Simulation summary

formula  space group  theory  result
Ag8 Ce1 Se6  R-3  r2SCAN meta-GGA  electron density-of-states effective mass 29 m₀; effective conduction band density of states (300 K) 3.9e+21 cm⁻³; energy difference between the first and second conduction bands 0.11 eV; m_h 2.0 m₀; density of states effective mass of holes 4.8 m₀; 300 K effective density of valence-band states N_V 2.7e+20 cm⁻³
RbCa2ReN4  Pmn21  r2SCAN meta-GGA  electron density-of-states effective mass 3.6 m₀; effective conduction band density of states (300 K) 1.7e+20 cm⁻³; energy difference between the first and second conduction bands 0.00 eV; m_h 6.2 m₀; density of states effective mass of holes 10 m₀; 300 K effective density of valence-band states N_V 8.5e+20 cm⁻³
K2GePoO6  R3  r2SCAN meta-GGA  electron density-of-states effective mass 0.69 m₀; effective conduction band density of states (300 K) 1.5e+19 cm⁻³; energy difference between the first and second conduction bands 4.07 eV; m_h 11 m₀; density of states effective mass of holes 27 m₀; 300 K effective density of valence-band states N_V 3.5e+21 cm⁻³
Cu1 Sc1 Te2  P-42_1m  r²SCAN+rVV10  electron density-of-states effective mass 1.1 m₀; effective conduction band density of states (300 K) 3.1e+19 cm⁻³; energy difference between the first and second conduction bands 0.03 eV; m_h 0.38 m₀; density of states effective mass of holes 0.56 m₀; 300 K effective density of valence-band states N_V 1.1e+19 cm⁻³
F6 Te1 Zn1  R-3  r2SCAN meta-GGA  electron density-of-states effective mass 2.4 m₀; effective conduction band density of states (300 K) 9.6e+19 cm⁻³; energy difference between the first and second conduction bands 0.99 eV; m_h 1.5 m₀; density of states effective mass of holes 4.0 m₀; 300 K effective density of valence-band states N_V 2e+20 cm⁻³
In1 Na2 S4 Sc1  P2/m  r2SCAN meta-GGA  electron density-of-states effective mass 0.68 m₀; effective conduction band density of states (300 K) 1.4e+19 cm⁻³; energy difference between the first and second conduction bands 1.06 eV; m_h 1.0 m₀; density of states effective mass of holes 3.7 m₀; 300 K effective density of valence-band states N_V 1.8e+20 cm⁻³
Ag1 Be1 O4 P1  I-4  r2SCAN meta-GGA  electron density-of-states effective mass 0.53 m₀; effective conduction band density of states (300 K) 9.7e+18 cm⁻³; energy difference between the first and second conduction bands 4.37 eV; m_h 6.3 m₀; density of states effective mass of holes 17 m₀; 300 K effective density of valence-band states N_V 1.8e+21 cm⁻³
RbK2VBr6  R3  r²SCAN+U+rVV10  electron density-of-states effective mass 5.0 m₀; effective conduction band density of states (300 K) 2.8e+20 cm⁻³; CB1–CB2 separation within the CBM spin channel 1.22 eV; energy separation to the opposite-spin conduction band minimum 1.22 eV; m_h 14 m₀; density of states effective mass of holes 12 m₀
Ba1 Cl8 K6  Fm-3m  r²SCAN+rVV10  electron density-of-states effective mass 0.46 m₀; effective conduction band density of states (300 K) 7.7e+18 cm⁻³; energy difference between the first and second conduction bands 0.52 eV; m_h 9.6 m₀; density of states effective mass of holes 23 m₀; 300 K effective density of valence-band states N_V 2.7e+21 cm⁻³
Cl3 Cu1 Li2  Imm2  r2SCAN meta-GGA  electron density-of-states effective mass 0.45 m₀; effective conduction band density of states (300 K) 7.7e+18 cm⁻³; energy difference between the first and second conduction bands 2.46 eV; m_h 5.2 m₀; density of states effective mass of holes 13 m₀; 300 K effective density of valence-band states N_V 1.2e+21 cm⁻³
Ba1 F6 Li1 Sc1  P-31c  r2SCAN meta-GGA  electron density-of-states effective mass 42 m₀; effective conduction band density of states (300 K) 6.7e+21 cm⁻³; energy difference between the first and second conduction bands 0.00 eV; m_h 8.1 m₀; density of states effective mass of holes 15 m₀; 300 K effective density of valence-band states N_V 1.5e+21 cm⁻³
Ba1 Ca3 Cs4 F12  Im-3m  r2SCAN meta-GGA  electron density-of-states effective mass 0.46 m₀; effective conduction band density of states (300 K) 7.9e+18 cm⁻³; energy difference between the first and second conduction bands 0.92 eV; m_h 9.0 m₀; density of states effective mass of holes 26 m₀; 300 K effective density of valence-band states N_V 3.3e+21 cm⁻³
C12H12N2O8S  P-1  r²SCAN+rVV10  electron density-of-states effective mass 7.0 m₀; effective conduction band density of states (300 K) 4.7e+20 cm⁻³; energy difference between the first and second conduction bands 0.11 eV; density of states effective mass of holes 17 m₀; 300 K effective density of valence-band states N_V 1.7e+21 cm⁻³; E(VB) − E(VB−1) 0.07 eV
Cu3 S3 Y1  R-3  r2SCAN meta-GGA  electron density-of-states effective mass 2.1 m₀; effective conduction band density of states (300 K) 7.6e+19 cm⁻³; energy difference between the first and second conduction bands 0.24 eV; m_h 0.70 m₀; density of states effective mass of holes 1.3 m₀; 300 K effective density of valence-band states N_V 3.6e+19 cm⁻³
scheelite-type strontium molybdate  -  r2SCAN meta-GGA  electron density-of-states effective mass 3.0 m₀; effective conduction band density of states (300 K) 1.3e+20 cm⁻³; energy difference between the first and second conduction bands 0.10 eV; m_h 3.6 m₀; density of states effective mass of holes 6.6 m₀; 300 K effective density of valence-band states N_V 4.2e+20 cm⁻³
C13H10N2O4  P2_1  r²SCAN+rVV10  electron density-of-states effective mass 5.6 m₀; effective conduction band density of states (300 K) 3.3e+20 cm⁻³; energy difference between the first and second conduction bands 0.00 eV; m_h 6.0 m₀; density of states effective mass of holes 4.4 m₀; 300 K effective density of valence-band states N_V 2.3e+20 cm⁻³